First-principles data

r2SCAN0 gives MgGaF₅ (P1, No. 1) a unit-cell volume of 166.5 Å³ and a number of formula units Z of 2.

GGA-PBEsol gives La₄SeS₃ (Pm3̄m, No. 221) a cell volume of 201.5 Å³ and a number of formula units Z of 1.

r2SCAN+rVV10 predicts that RbSmHgTe₃ (Cmcm, No. 63) has a volume of the unit cell (Z = 4) of 851.8 Å³.

vdW-DF3-opt2 gives Ag₂AuTlTiS₄ (P4̄2m, No. 111) a volume of the conventional unit cell of 226.5 Å³ and a number of atoms in the cell of 9.

LDA+U gives Ta₃SbN₄O₄ (Cm, No. 8) a cell volume V of 320.5 Å³ and a number of atoms in the cell of 24.

MACE-MPA-0 (machine-learned potential) predicts that K2CaPbBr6 (Fm-3m) has a cell volume (40 atoms) of 1599 Å³ and a volume per atom of 39.98 Å³.

HSE gives TiAlN2 (I41/amd) a conventional cell volume of 141.7 Å³, a number of formula units Z of 4 and a volume per atom of 8.859 Å³.

GGA-PBEsol predicts that silicon(IV) oxide (SiO₂) (I4₁/amd, No. 141) has a unit cell volume of 103.0 Å³ and a number of atoms in the cell of 12.

r2SCAN+D3(BJ) predicts that Sc₄AgCu (P4/mmm, No. 123) has a cell volume of 120.9 Å³ and a number of atoms in the cell of 6.

GGA-PBEsol gives In₁₀Sn₄Bi (I4/m, No. 87) a unit cell volume (30 atoms) of 902.1 Å³ and a volume per atom of 30.07 Å³.

HSE predicts that Cs₂Ca₂H₂Cl₃F (C2/m, No. 12) has a unit-cell volume of 520.5 Å³ and a number of atoms in the cell of 20.

r²SCAN gives ZnGa₂SnN₄ (I4̄, No. 82) a unit-cell volume (Z = 2) of 197.8 Å³.